Computed values

compound & symmetry & method & result \\
\hline
YSbO$_4$ & C2/c & r²SCAN & mean Bader charge on yttrium atoms 2.30 e; mean Bader charge on antimony atoms 3.02 e; mean Bader charge on oxygen atoms -1.33 e \\
Sr$_3$Pt$_2$Sn$_3$ & Cmcm & r²SCAN & mean Bader charge on strontium atoms 1.36 e; mean Bader charge on platinum atoms -1.53 e; mean Bader charge on tin atoms -0.34 e \\
pyrite-type SiP$_2$ & Pa$\bar{3}$ & r²SCAN & mean Bader charge on silicon atoms 1.84 e; mean Bader charge on phosphorus atoms -0.92 e \\
RbLiCrO$_4$ & P31c & r²SCAN & mean Bader charge on rubidium atoms 0.90 e; mean Bader charge on lithium atoms 0.90 e; mean Bader charge on chromium atoms 2.19 e; mean Bader charge on oxygen atoms -1.00 e \\
NaTl$_2$SnCl$_5$ & Cmc2$_1$ & r²SCAN+rVV10 & mean Bader charge on sodium atoms 0.89 e; mean Bader charge on thallium atoms 0.75 e; mean Bader charge on tin atoms 1.30 e; mean Bader charge on chlorine atoms -0.74 e \\
Yb$_5$Ni$_4$Ge$_{10}$ & P4/mbm & r²SCAN & mean Bader charge on ytterbium atoms 1.41 e; mean Bader charge on nickel atoms -0.47 e; mean Bader charge on germanium atoms -0.51 e \\
Mn$_2$ZrF$_8$·6H$_2$O & C2/c & r²SCAN+U+rVV10 & mean Bader charge on manganese atoms 1.64 e; mean Bader charge on zirconium atoms 2.89 e; mean Bader charge on oxygen atoms -1.28 e; mean Bader charge on hydrogen atoms 0.65 e; mean Bader charge on fluorine atoms -0.79 e \\
CaCoGa & P4/nmm & r²SCAN & mean Bader charge on calcium atoms 1.33 e; mean Bader charge on cobalt atoms -0.44 e; mean Bader charge on gallium atoms -0.89 e \\
VCoP & P2$_1$/m & r²SCAN & mean Bader charge on vanadium atoms 1.19 e; mean Bader charge on cobalt atoms -0.13 e; mean Bader charge on phosphorus atoms -1.07 e \\
La$_2$MnIr$_4$Ge$_3$ & P$\bar{4}$m2 & r²SCAN & mean Bader charge on lanthanum atoms 1.63 e; mean Bader charge on manganese atoms 0.74 e; mean Bader charge on iridium atoms -1.16 e; mean Bader charge on germanium atoms 0.22 e \\
Y$_2$Ag$_3$Zn & Fmmm & r²SCAN & mean Bader charge on yttrium atoms 1.65 e; mean Bader charge on silver atoms -0.95 e; mean Bader charge on zinc atoms -0.46 e \\
Cs$_2$PdPu$_3$O$_{12}$ & R$\bar{3}$ & r²SCAN+U & mean Bader charge on cesium atoms 0.92 e; mean Bader charge on palladium atoms 1.60 e; mean Bader charge on plutonium atoms 2.70 e; mean Bader charge on oxygen atoms -0.96 e \\
LaRhAl & Pbcm & r²SCAN & mean Bader charge on lanthanum atoms 1.30 e; mean Bader charge on rhodium atoms -2.35 e; mean Bader charge on aluminum atoms 1.05 e \\
KCuHgBr$_4$ & P2$_1$/m & r²SCAN+rVV10 & mean Bader charge on potassium atoms 0.87 e; mean Bader charge on copper atoms 0.59 e; mean Bader charge on mercury atoms 0.65 e; mean Bader charge on bromine atoms -0.53 e \\
ZrFeSi$_2$ & Pnma & r²SCAN & mean Bader charge on zirconium atoms 1.54 e; mean Bader charge on iron atoms -0.65 e; mean Bader charge on silicon atoms -0.44 e \\
MnUSe$_3$ & Cmcm & r²SCAN & mean Bader charge on manganese atoms 1.18 e; mean Bader charge on uranium atoms 1.97 e; mean Bader charge on selenium atoms -1.05 e \\
Y2Cu7Ga3 & P2/m & r²SCAN & mean Bader charge on yttrium atoms 1.71 e; mean Bader charge on copper atoms -0.39 e; mean Bader charge on gallium atoms -0.24 e \\
CsBCl3 & Pnnm & r²SCAN+rVV10 & mean Bader charge on cesium atoms 0.88 e; mean Bader charge on boron atoms 1.35 e; mean Bader charge on chlorine atoms -0.74 e \\
Sr$_2$SiSe$_4$ & P2$_1$/m & r²SCAN+rVV10 & mean Bader charge on strontium atoms 1.54 e; mean Bader charge on silicon atoms 2.27 e; mean Bader charge on selenium atoms -1.34 e \\
La$_6$SbP$_2$Se$_3$ & C2/m & r²SCAN+rVV10 & mean Bader charge on lanthanum atoms 1.61 e; mean Bader charge on antimony atoms -1.63 e; mean Bader charge on phosphorus atoms -1.87 e; mean Bader charge on selenium atoms -1.43 e \\
V3Zn3C & Fd-3m & r²SCAN & mean Bader charge on vanadium atoms 1.05 e; mean Bader charge on zinc atoms -0.40 e; mean Bader charge on carbon atoms -1.96 e \\
La6Ge2Te3Se & C2/m & r²SCAN+rVV10 & mean Bader charge on lanthanum atoms 1.56 e; mean Bader charge on germanium atoms -1.92 e; mean Bader charge on tellurium atoms -1.35 e; mean Bader charge on selenium atoms -1.46 e \\
Sr$_5$Sb$_3$O & I4/mcm & r²SCAN+rVV10 & mean Bader charge on strontium atoms 1.41 e; mean Bader charge on antimony atoms -1.84 e; mean Bader charge on oxygen atoms -1.52 e \\
Bi(CO$_3$)F & P$\bar{6}$2m & r²SCAN & mean Bader charge on bismuth atoms 2.24 e; mean Bader charge on carbon atoms 2.38 e; mean Bader charge on oxygen atoms -1.28 e; mean Bader charge on fluorine atoms -0.77 e \\